Computed values

| compound | space group | functional | result |
|---|---|---|---|
| In₄ScY₃ | P4/mmm | r2SCAN meta-GGA | interband contribution to ε_2 at 3 eV 12; interband contribution to ε_2 at 5 eV 6.8 |
| BiPd₂Y₅ | I4/mcm | r2SCAN meta-GGA | interband contribution to ε_2 at 3 eV 9.3; interband contribution to ε_2 at 5 eV 7.8 |
| YCaB₁₂ | P4/mmm | r2SCAN meta-GGA | interband contribution to ε_2 at 3 eV 5.5; interband contribution to ε_2 at 5 eV 9.0 |
| AlMo | Fd3̄m | r2SCAN meta-GGA | interband contribution to ε_2 at 0.5 eV 67; interband contribution to ε_2 at 0.75 eV 64; interband contribution to ε_2 at 1 eV 51; interband contribution to ε_2 at 1.25 eV 50; interband contribution to ε_2 at 1.5 eV 39; interband contribution to ε_2 at 2 eV 18 |
| TaTiCAs | P6₃mc | r2SCAN meta-GGA | interband contribution to ε_2 at 3 eV 14; interband contribution to ε_2 at 5 eV 11 |
| Ga₅RuNi₄ | P4/mmm | r2SCAN meta-GGA | interband contribution to ε_2 at 3 eV 9.2; interband contribution to ε_2 at 5 eV 10 |
| Nb4RhC2 | Cmcm | r2SCAN meta-GGA | interband contribution to ε_2 at 3 eV 17; interband contribution to ε_2 at 5 eV 12 |
| CsCl-type BeCu | - | r2SCAN meta-GGA | interband contribution to ε_2 at 0.5 eV 21; interband contribution to ε_2 at 0.75 eV 4.4; interband contribution to ε_2 at 1 eV 1.7; interband contribution to ε_2 at 1.25 eV 0.92; interband contribution to ε_2 at 1.5 eV 0.56; interband contribution to ε_2 at 2 eV 0.27 |
| Ti₃NiS₆ | R3̄ | r2SCAN meta-GGA | interband contribution to ε_2 at 3 eV 8.2; interband contribution to ε_2 at 5 eV 8.4 |
| Ni₅HfSi | P4/mmm | r2SCAN meta-GGA | interband contribution to ε_2 at 3 eV 18; interband contribution to ε_2 at 5 eV 12 |
| YTiCo | P4/nmm | r2SCAN meta-GGA | interband contribution to ε_2 at 3 eV 19; interband contribution to ε_2 at 5 eV 7.7 |
| RhPt8Al2 | C2/m | r2SCAN meta-GGA | interband contribution to ε_2 at 0.5 eV 150; interband contribution to ε_2 at 0.75 eV 95; interband contribution to ε_2 at 1 eV 72; interband contribution to ε_2 at 1.25 eV 50; interband contribution to ε_2 at 1.5 eV 36; interband contribution to ε_2 at 2 eV 23 |